First-principles data

BaSrSiO4 (space group P21/m)
functional: r²SCAN
energy above hull: 67 meV/atom
cohesive energy: 6.07 eV/atom
density: 4.72 g/cm³

BaPtRhO6 (space group P312)
functional: r²SCAN
energy above hull: 53 meV/atom
cohesive energy: 4.59 eV/atom
density: 6.47 g/cm³
formation energy with spin-orbit coupling: -1.251 eV/atom

KPdPaTe3 (potassium palladium protactinium telluride) (space group Cmcm)
functional: r2SCAN+rVV10
energy above hull: 0.0 meV/atom
cohesive energy: 4.34 eV/atom
density: 6.87 g/cm³
formation energy with spin-orbit coupling: -1.052 eV/atom

Fe2TeO3Cl2 (space group P2_1/m)
functional: r2SCAN+U+rVV10
energy above hull: 5 meV/atom
density: 4.40 g/cm³
formation energy with spin-orbit coupling: -1.310 eV/atom

CuSnS2O8 (space group P-1)
functional: r2SCAN+U
energy above hull: 81 meV/atom
density: 4.37 g/cm³
formation energy with spin-orbit coupling: -1.388 eV/atom

C11H8Cl2N2OS (space group P-1)
functional: r2SCAN+rVV10
energy above hull: 301 meV/atom
cohesive energy: 4.99 eV/atom
density: 1.68 g/cm³

Mn3SiO4F2 (space group Pnma)
functional: r2SCAN+U
energy above hull: 0.0 meV/atom
density: 4.05 g/cm³

Na3Al2(PO4)2F3 (space group Cmc21)
functional: r²SCAN
energy above hull: 6 meV/atom
cohesive energy: 5.31 eV/atom
density: 3.07 g/cm³

K2NpBr6 (potassium neptunium bromide) (space group P-31m)
functional: r2SCAN+rVV10
energy above hull: 50 meV/atom
cohesive energy: 3.54 eV/atom
density: 3.80 g/cm³
formation energy with spin-orbit coupling: -1.792 eV/atom

CuNa2Si4O10 (space group P-1)
functional: r2SCAN+U
energy above hull: 2 meV/atom
density: 2.97 g/cm³
experiment: density 2.9 g/cm³ (litidionite type, triclinic, single crystal)

ZnMo2O4 (zinc molybdenum oxide) (space group P-1)
functional: r2SCAN+U
energy above hull: 123 meV/atom
density: 5.97 g/cm³

ScIn2CrS6 (scandium indium chromium sulfide) (space group R3)
functional: r²SCAN
energy above hull: 54 meV/atom
cohesive energy: 4.15 eV/atom
density: 4.19 g/cm³

CeCoFe2O6 (cerium cobalt iron oxide) (space group Pnn2)
functional: r2SCAN+U
energy above hull: 190 meV/atom
density: 5.62 g/cm³

Cu2RbBrCl2 (space group P2_1/m)
functional: r2SCAN+rVV10
energy above hull: 19 meV/atom
cohesive energy: 3.29 eV/atom
density: 4.18 g/cm³

C2H5ClCuO4 (space group P2_1/c)
functional: r2SCAN+rVV10
energy above hull: 98 meV/atom
cohesive energy: 4.23 eV/atom
density: 2.46 g/cm³

Ba2NBr (space group R-3m)
functional: r2SCAN+rVV10
energy above hull: 7 meV/atom
cohesive energy: 4.18 eV/atom
density: 5.32 g/cm³